Simulation summary

trigonal WMo$_{2}$ (space group P-3m1) was studied in DFT-LDA, where its unit cell volume equals 45.76 Å³ and its number of formula units Z equals 1.

BaHfSe3 (space group P-1) was studied in DFT (PBEsol), where its unit cell volume equals 274.0 Å³, its number of formula units Z equals 2 and its volume per atom equals 27.40 Å³.

orthorhombic MgCd$_{2}$ZnO$_{4}$ (space group Pmmm) was studied in DFT (r2SCAN), where its unit cell volume equals 93.28 Å³, its number of atoms in the cell equals 8 and its volume per atom equals 11.66 Å³.

orthorhombic Au$_{10}$Zn$_{2}$Bi (space group Fmmm) was studied in DFT (r2SCAN), where its volume of the unit cell (Z = 4) equals 960.4 Å³ and its volume per atom equals 18.47 Å³.

Within DFT (PBE), triclinic ZrHf$_{2}$TiO$_{8}$ (space group P-1) is found to have a cell volume V of 147.3 Å³ and a number of formula units Z of 1.

Within MACE-MPA-0 (machine-learned potential), orthorhombic Cu$_{3}$Si (space group Cmmm) (remark: doubtful: it relaxed to a cell whose proportions differ from the given one's by over 8%) is found to have a unit cell volume (Z = 2) of 97.05 Å³ and a volume per atom of 12.13 Å³.

Within r2SCAN+rVV10, trigonal Y$_{2}$PtSe$_{5}$ (space group P-3) is found to have a unit cell volume (64 atoms) of 1683 Å³.

Within TPSS, tetragonal Li$_{5}$ZrNAs$_{2}$ (space group P4/mmm) is found to have a unit-cell volume of 138.6 Å³, a number of formula units Z of 1 and a volume per atom of 15.39 Å³.

orthorhombic ZrSiO$_{4}$ (space group Cmc2$_{1}$) was studied in MACE-MPA-0 (machine-learned potential), where its unit cell volume (24 atoms) equals 579.9 Å³.

Pt4SiGe3 (space group Pm) was studied in SevenNet-l3i5 (machine-learned potential), where its unit cell volume equals 132.6 Å³ and its number of formula units Z equals 1.

trigonal ScTi$_{3}$Sn$_{2}$N$_{2}$ (space group P3m1) was studied in DFT (r2SCAN), where its unit-cell volume (8 atoms) equals 120.0 Å³.

Within DFT (r2SCAN), hexagonal CaPtS$_{3}$ (space group P6$_{3}$/mmc) is found to have a unit cell volume (Z = 2) of 219.1 Å³ and a volume per atom of 21.91 Å³.